Sr3W2O9 [C2/c]
functional: r2SCAN meta-GGA
unit cell volume (56 atoms): 724.1 Å³

Ti4AuGa3 [P4/mmm]
functional: DFT (PBEsol)
unit-cell volume: 122.9 Å³
number of formula units Z: 1

SrCaS4 [P4/nbm]
functional: SevenNet-l3i5 (machine-learned potential)
volume of the conventional unit cell: 270.9 Å³
number of formula units Z: 2

Fe2NiCuN [P4/mmm]
functional: r2SCAN meta-GGA
volume of the conventional unit cell: 53.55 Å³
number of atoms in the cell: 5
volume per atom: 10.71 Å³

Ba2Ga3Si3In2 [C2]
functional: DFT (PBEsol)
unit cell volume: 464.3 Å³
number of atoms in the cell: 20

LaIrZn [P-6m2]
functional: PET-OMat-S (machine-learned potential)
volume of the unit cell: 66.90 Å³
number of formula units Z: 1
volume per atom: 22.30 Å³

orthorhombic sodium tantalate [Pnma]
functional: PBE0
conventional cell volume: 235.0 Å³
number of formula units Z: 4

SnZrSe2Te2 [Cm]
functional: rev-vdW-DF2
unit-cell volume (Z = 2): 353.3 Å³

Fe6GaGe2 [P-62m]
functional: MACE-MPA-0 (machine-learned potential)
unit-cell volume: 113.3 Å³
number of formula units Z: 1

niter (potassium nitrate)
functional: r2SCAN meta-GGA
unit cell volume: 310.6 Å³
number of formula units Z: 4

BaAg3Al [Cmcm]
functional: r2SCAN meta-GGA
volume of the conventional unit cell: 461.0 Å³
number of formula units Z: 4
volume per atom: 23.05 Å³

K3Cl2I [P-3m1]
functional: r2SCAN meta-GGA
cell volume V (6 atoms): 211.4 Å³
volume per atom: 35.24 Å³

Nb3Mo2C [P4132]
functional: r2SCAN meta-GGA
unit-cell volume: 367.4 Å³
number of formula units Z: 4

EuTiO3 [Pm-3m]
functional: r2SCAN+D3
volume of the unit cell: 58.75 Å³
number of atoms in the cell: 5
volume per atom: 11.75 Å³

Nd3CuGeS7 [P63]
functional: r2SCAN meta-GGA
conventional cell volume: 526.8 Å³
number of atoms in the cell: 24

Cd4ZnHgS4Se2 [Cm]
functional: MACE-MPA-0 (machine-learned potential)
volume of the conventional unit cell (Z = 2): 637.0 Å³